Simulation summary

Within hybrid DFT (HSE06), SrLaZnRuO6 (Pc) is found to have a unit-cell volume (20 atoms) of 246.8 Å³.

Within DFT (r2SCAN), P2Ru2Th (I4/mmm, No. 139) is found to have a unit-cell volume (Z = 2) of 164.9 Å³.

MgO6Sn2Zn (Imm2, No. 44) was studied in hybrid DFT (HSE06), where its unit-cell volume (20 atoms) equals 334.4 Å³.

LaN (R3m) was studied in r2SCAN+D4, where its unit-cell volume (hexagonal axes, Z = 3) equals 111.6 Å³.

Within DFT (r2SCAN), AlAs4GaIn2 (Pc, No. 7) is found to have a unit-cell volume (16 atoms) of 407.2 Å³.

Within DFT (r2SCAN), GeO6TaY (P-31m, No. 162) is found to have a unit-cell volume (Z = 2) of 220.9 Å³ and a volume per atom of 12.27 Å³.

Within SevenNet-l3i5 (machine-learned potential), TiVO4 (I-4m2) is found to have a unit-cell volume (12 atoms) of 139.3 Å³.

Within DFT-PBEsol, CdHg3Se2Te2 (C2, No. 5) is found to have a unit-cell volume of 502.6 Å³, a number of atoms in the cell of 16 and a volume per atom of 31.42 Å³.

CuO3Sn (C2/m, No. 12) was studied in DFT-PBE, where its unit-cell volume (20 atoms) equals 266.6 Å³.

Within PET-OMAD-S+D3(BJ) (machine-learned potential), YAl4N5 (I4/m) is found to have a unit-cell volume of 190.0 Å³ and a number of formula units Z of 2.

Within MACE-MPA-0+D3(BJ) (machine-learned potential), Ba3In2P4 (C2/c, No. 15) is found to have a unit-cell volume (Z = 4) of 1057 Å³.

Within r2SCAN+rVV10, AuBa2Bi2 (C2/m, No. 12) is found to have a unit-cell volume (20 atoms) of 720.0 Å³.

CdHgMg4Se6 (P1, No. 1) was studied in B3LYP, where its unit-cell volume equals 338.0 Å³ and its number of atoms in the cell equals 12.

Within r2SCAN+U+rVV10, Cl6H4NW (C2/c, No. 15) is found to have a unit-cell volume of 836.2 Å³ and a number of atoms in the cell of 48.

Within r2SCAN+D3(BJ), S2Se4SiSn2 (P3m1, No. 156) is found to have a unit-cell volume of 211.8 Å³ and a number of atoms in the cell of 9.

Within DFT-PBEsol, SbTe4Y4 (I4/m, No. 87) is found to have a unit-cell volume of 554.2 Å³ and a number of formula units Z of 2.

cubic CaNbO3 was studied in r2SCAN+rVV10, where its unit-cell volume (5 atoms) equals 63.43 Å³.

MnO(OH) (Cm) was studied in DFT (r2SCAN), where its unit-cell volume (8 atoms) equals 74.00 Å³.

AlCY2Zn (P4/mmm, No. 123) was studied in DFT-PBEsol, where its unit-cell volume (5 atoms) equals 94.23 Å³ and its volume per atom equals 18.85 Å³.

(NF3)(CF4) (P21/c) was studied in HSE06+D3, where its unit-cell volume equals 558.4 Å³ and its number of atoms in the cell equals 36.

Within DFT-PBEsol, PPaTc (P63/mmc, No. 194) is found to have a unit-cell volume of 105.5 Å³ and a number of atoms in the cell of 6.

AlNY3 (Pm-3m, No. 221) was studied in DFT (r2SCAN), where its unit-cell volume equals 108.5 Å³ and its number of formula units Z equals 1.

Within DFT (r2SCAN), CoGe (P63/mmc, No. 194) is found to have a unit-cell volume (4 atoms) of 53.34 Å³ and a volume per atom of 13.33 Å³.

Mg2PdAg (P4/mmm) was studied in DFT-PBEsol, where its unit-cell volume (Z = 1) equals 66.47 Å³ and its volume per atom equals 16.62 Å³.